Computed values

- Li2PtO2 in Immm: DFT (r2SCAN) density ρ 7.61 g/cc, E_hull (compound itself excluded from the hull) 24 meV per atom
- InAuMgLi in F-43m: DFT-PBEsol density ρ 8.11 g/cc, electronic DOS g(E_F) 0.23 per eV per atom
- titania (TiO2) in P-62m: DFT-PBE density ρ 5.19 g/cc, E_hull (compound itself excluded from the hull) 340 meV per atom, E_coh per atom 6.56 eV per atom; vs experimental value: TiO2 (phase not stated): density 4.25 g/cm³ (theoretical density), cohesive energy 6.45 eV per atom (heats of formation)
- bismuth-IV in Cmce: r2SCAN+rVV10 density ρ 10.95 g/cc, E_hull (compound itself excluded from the hull) 123 meV per atom, E_coh per atom 2.42 eV per atom, electronic DOS g(E_F) 0.45 per eV per atom; vs experimental value: Bi (R-3m): cohesive energy 209.6 kJ/mol (sublimation enthalpy at 298 K); Bi (native bismuth, R-3m): density 9.8 g/cm³
- lithium aluminum disulfide (LiAlS2) in P3m1: DFT (r2SCAN) density ρ 2.36 g/cc, E_coh per atom 4.14 eV per atom
- TiMnBa2O6 in Fm-3m: r2SCAN+U density ρ 6.38 g/cc
- VK3Se4 in R3c: DFT-PBE density ρ 3.10 g/cc, E_hull (compound itself excluded from the hull) -109 meV per atom, E_coh per atom 3.36 eV per atom
- CuTa2NbSe6 in P6322, no spin: r2SCAN+rVV10 density ρ 8.23 g/cc, E_coh per atom 5.23 eV per atom, electronic DOS g(E_F) 0.57 per eV per atom
- Be2Ca3F10 in P-1: DFT-PBE density ρ 2.77 g/cc, E_hull (compound itself excluded from the hull) 46 meV per atom, E_coh per atom 5.26 eV per atom
- Cs2Li3InO4 in Ibam: DFT (r2SCAN) density ρ 4.81 g/cc, E_hull (compound itself excluded from the hull) 24 meV per atom, E_coh per atom 3.73 eV per atom
- tetragonal niobyl phosphate: r2SCAN+U density ρ 4.00 g/cc
- Ni12CaB6 in R-3m: DFT (r2SCAN) density ρ 7.12 g/cc, E_hull (compound itself excluded from the hull) -58 meV per atom, E_coh per atom 5.36 eV per atom, electronic DOS g(E_F) 0.45 per eV per atom
- Ru2O5 in C2/c: DFT (r2SCAN) density ρ 6.33 g/cc, E_hull (compound itself excluded from the hull) -4 meV per atom, E_coh per atom 4.86 eV per atom, electronic DOS g(E_F) 0.05 per eV per atom
- Tl4RbCl5 in Cmcm: r2SCAN+rVV10 density ρ 6.02 g/cc, E_hull (compound itself excluded from the hull) 21 meV per atom, E_coh per atom 3.09 eV per atom
- CrRb3Se4 in Fmm2: DFT (r2SCAN) density ρ 3.73 g/cc, E_hull (compound itself excluded from the hull) 89 meV per atom, E_coh per atom 2.99 eV per atom, electronic DOS g(E_F) 0.69 per eV per atom
- Ga3Au3Ca2Ge2 in P-4m2: DFT (r2SCAN) density ρ 8.39 g/cc, E_coh per atom 3.56 eV per atom, electronic DOS g(E_F) 0.26 per eV per atom
- CsIO3 in R3m: DFT (r2SCAN) density ρ 4.96 g/cc, E_hull (compound itself excluded from the hull) -84 meV per atom, E_coh per atom 3.11 eV per atom; vs experimental value: CsIO3 (monoclinic): density 4.937 g/cm³ (293 K)
- CuNiSb in P4/nmm: DFT (r2SCAN) density ρ 8.79 g/cc, E_coh per atom 3.79 eV per atom, electronic DOS g(E_F) 0.542 per eV per atom
- Cr2BaP2 in I4/mmm: DFT (r2SCAN) density ρ 4.90 g/cc, E_hull (compound itself excluded from the hull) -96 meV per atom, E_coh per atom 4.00 eV per atom, electronic DOS g(E_F) 0.52 per eV per atom
- LiBiF4 in P21/c: DFT (r2SCAN) density ρ 5.78 g/cc, E_coh per atom 3.90 eV per atom
- cesium auride (CsAu) in P6_3/mmc: DFT (r2SCAN) density ρ 5.73 g/cc, E_coh per atom 2.34 eV per atom; vs experimental value: CsAu (CsCl type, Pm-3m): density 7.065 g/cm³
- CaLi2C6P in P3m1: DFT-PBE density ρ 2.10 g/cc, E_hull (compound itself excluded from the hull) 32 meV per atom, E_coh per atom 5.87 eV per atom, electronic DOS g(E_F) 0.17 per eV per atom
- magnesium tellurite (MgTeO3) in Pnma: DFT-PBE density ρ 5.32 g/cc, E_hull (compound itself excluded from the hull) 54 meV per atom, E_coh per atom 4.34 eV per atom
- CoVGe in Pnma: DFT (r2SCAN) density ρ 7.81 g/cc, E_coh per atom 4.70 eV per atom
- SmKO2 in R-3m: DFT (r2SCAN) density ρ 5.38 g/cc, E_hull (compound itself excluded from the hull) -130 meV per atom; vs experimental value: density 5.43 g/cm³ (α-NaFeO2 type, powder, directly measured, not X-ray density)
- boron monosulfide (BS) in C2/m: r2SCAN+rVV10 density ρ 2.48 g/cc, E_hull (compound itself excluded from the hull) -48 meV per atom, E_coh per atom 5.18 eV per atom
- nickel diselenide (NiSe2) in Pa-3, no spin: r2SCAN+rVV10 density ρ 7.05 g/cc, E_coh per atom 3.72 eV per atom, electronic DOS g(E_F) 0.627 per eV per atom; vs experimental value: NiSe2 (pyrite, Pa-3): density 6.72 g/cm³ (powder, 298 K, pycnometry)
- NbAcO4 in I4_1/a: DFT (r2SCAN) density ρ 6.94 g/cc, E_hull (compound itself excluded from the hull) -105 meV per atom, E_coh per atom 6.98 eV per atom
- Fe2Mn2Se5 in P1: DFT (r2SCAN) density ρ 4.44 g/cc, E_hull (compound itself excluded from the hull) 72 meV per atom, E_coh per atom 3.73 eV per atom
- CoMgH3 in Pnma: DFT (r2SCAN) density ρ 3.97 g/cc, E_hull (compound itself excluded from the hull) 42 meV per atom, E_coh per atom 2.90 eV per atom
- CrMnKSe2 in I-4m2: DFT (r2SCAN) density ρ 4.24 g/cc, E_hull (compound itself excluded from the hull) 32 meV per atom, E_coh per atom 3.51 eV per atom
- Ba6Na23B30 in P4/mmm: DFT (r2SCAN) density ρ 2.13 g/cc, E_hull (compound itself excluded from the hull) 19 meV per atom, E_coh per atom 4.06 eV per atom, electronic DOS g(E_F) 0.20 per eV per atom